Simulation summary

Within r2SCAN+U, AgMnO2 (Cmcm) is found to have an electron mass (along c) of 0.74 m_e, an electron mass (along a) of 0.79 m_e and an electron mass (along b) of 1.9 m_e.

Within PBEsol, the neutral V_Ti defect in Ti2Cr2GaS8 (Imm2) (cell size N_atoms = 26) is found to have a density of states within about 0.4 eV of the Fermi level of 0.292 states/eV per atom, a spin polarisation near the Fermi level of 61.08 %, a net spin moment of the cell of 9.81 μB and a largest spin moment on one atom of 2.487 μB.

Within rev-vdW-DF2, Bi2SnSe4 (R-3m) is found to have a density of 7.08 g/cm³ and an energy above competing phases of -1 meV/atom.

Within r2SCAN+rVV10, K3TaS4 (Pnma) is found to have an elastic constant (C44) of 8.7 GPa, an elastic constant (C55) of 9.6 GPa and an elastic constant (C66) of 10.2 GPa.

Within r2SCAN+rVV10, LiAgThSe3 (Cmcm) is found to have an electron mass (along a) of 0.76 m_e, an electron mass (along b) of 1.0 m_e and an electron mass (along c) of 3.2 m_e.

cubic spinel CoFe2O4 was studied in r2SCAN+U, where its nearest neighbours (Co–O) equals 1.97 Å and its nearest neighbours (Fe–O) equals 2.03 Å.

YV2Fe5Co5 (Imm2) was studied in r2SCAN, where its field gradient Vzz (Y) equals 1.58 ×10²¹ V/m² and its field gradient's asymmetry (Y) equals 0.24.

Ca8Cr3N8 (C2/m) was studied in r2SCAN, where its states at the Fermi level per eV per atom of its element (Ca 3d) equals 0.18, its states at the Fermi level per eV per atom of its element (Cr 3d) equals 0.81 and its states at the Fermi level per eV per atom of its element (N 2p) equals 0.12.

YbFeGe (C2/m) was studied in r2SCAN, where its elastic constant (C44) equals 52.3 GPa, its elastic constant (C55) equals 21.7 GPa, its elastic constant (C66) equals 26.2 GPa, its elastic constant (C15) equals 6.0 GPa, its elastic constant (C25) equals 10.5 GPa and its elastic constant (C35) equals -4.6 GPa.

Within r2SCAN+rVV10, BaAgBiS3 (P21/m) is found to have a hole mass (along b) of 0.58 m_e and a hole mass (along a) of 9.6 m_e.

Within r2SCAN+rVV10, an IrO2 (101)/Ag2O3 (010) junction, lattice match 2 (remark: this method failed a lab check: work of separation) is found to have a work of separation of 2.78 J/m².

Within r2SCAN, SrHgBr4 (I4_1/a) is found to have a net magnetic moment of 0.00 μB/atom.